Simulation summary

DFT (PBEsol) predicts that AlB2-type VB₂ (space group No. 191) (+1.5% [11-20] uniaxial strain, lateral dimensions fixed) has an average nearest-neighbor distance ⟨dNN⟩ of 1.910 Å, a shortest bond length from V to its first coordination sphere of 2.277 Å and a distance from V to its farthest first-shell neighbor of 2.294 Å.

DFT (PBEsol) predicts that an Ag₂Cu₂Al(110) slab (space group No. 107) (8.4 Å thin film) has an average nearest-neighbor distance ⟨dNN⟩ of 2.532 Å, a distance between the top and bottom atomic planes of the slab of 6.521 Å and a minimum interatomic distance of 2.441 Å.

DFT-LDA gives a WTiO₄(100) slab (space group No. 119) (7.8 Å thin film) an average nearest-neighbor distance ⟨dNN⟩ of 1.881 Å, a distance between the top and bottom atomic planes of the slab of 6.657 Å and a minimum interatomic distance of 1.782 Å.

DFT (PBEsol) predicts that Ga2Al2P3As (space group P3m1) (on the lattice of In2Al2P3As) has an average nearest-neighbor distance ⟨dNN⟩ of 2.469 Å and an average distance from the Ga site to its 4 nearest neighbors of 2.468 Å.

DFT (PBEsol) gives OsS₂ (space group No. 205) (in the unit cell of FeS₂) an average nearest-neighbor distance ⟨dNN⟩ of 2.149 Å and an average distance from the Os site to its 6 nearest neighbors of 2.234 Å.

DFT (PBE) gives a M-YTaO₄(010) slab (16.6 Å thin film) an average nearest-neighbor distance ⟨dNN⟩ of 1.957 Å, a distance between the top and bottom atomic planes of the slab of 15.81 Å and a minimum interatomic distance of 1.861 Å.

DFT (PBEsol) gives antifluorite Li2S (space group Fm-3m) (+2.4% biaxial strain in the (111) plane, other dimensions held) an average nearest-neighbor distance ⟨dNN⟩ of 2.457 Å, a shortest bond length from S to its first coordination sphere of 2.457 Å and a distance from S to its farthest first-shell neighbor of 2.498 Å.

DFT (PBEsol) gives CdAs2 (space group I4122) (-2.4% biaxial strain in the (001) plane, other dimensions held) an average nearest-neighbor distance ⟨dNN⟩ of 2.515 Å, a shortest bond length from As to its first coordination sphere of 2.448 Å and a distance from As to its farthest first-shell neighbor of 2.649 Å.

DFT (PBEsol) gives a HfMoO₅(100) slab (space group No. 31) (5.7 Å thin film) an average nearest-neighbor distance ⟨dNN⟩ of 1.826 Å, a distance between the top and bottom atomic planes of the slab of 6.100 Å and a minimum interatomic distance of 1.682 Å.

DFT (PBEsol) gives BaSe (space group No. 225) (in the unit cell of BaS) an average nearest-neighbor distance ⟨dNN⟩ of 3.166 Å and an average distance from the Se site to its 6 nearest neighbors of 3.166 Å.

DFT (PBEsol) predicts that Y3TaO7 (space group C2221) (+2% uniaxial strain along [010], other dimensions held) has an average nearest-neighbor distance ⟨dNN⟩ of 2.097 Å, a shortest bond length from Ta to its first coordination sphere of 1.933 Å and a distance from Ta to its farthest first-shell neighbor of 2.036 Å.

DFT (PBEsol) gives InP (+3% [001] uniaxial strain, lateral dimensions fixed) an average nearest-neighbor distance ⟨dNN⟩ of 2.569 Å, a shortest bond length from In to its first coordination sphere of 2.569 Å and a distance from In to its farthest first-shell neighbor of 2.569 Å.